Simulation summary

optB86b-vdW run on W3Mo2C5 (space group P-6m2) finished: volume of the conventional unit cell = 104.3 Å³, number of formula units Z = 1
r2SCAN+U run on V9O17 (space group P-1) finished: conventional cell volume (Z = 2) = 521.6 Å³